Nickel substituting for aluminum in non-crystalline Al40O60 (⟨…⟩ over sites) was studied in hybrid DFT (HSE06) (remark: this method failed its lab check; a learned potential made the glass), where its donor level (1+/0) above E_v equals 0.53 eV, its donor level (1+/0) below E_c equals 4.93 eV, its acceptor level (0/1−) above E_v equals 1.58 eV, its acceptor level (0/1−) below E_c equals 3.88 eV, its double acceptor level (1−/2−) above E_v equals 5.28 eV and its double acceptor level (1−/2−) below E_c equals 0.18 eV.

CsRb5BaSi8O20 in Pm, No. 6 was studied in hybrid DFT (HSE06), where its calculated E_g^dir equals 6.07 eV and its calculated band gap with SOC equals 5.94 eV.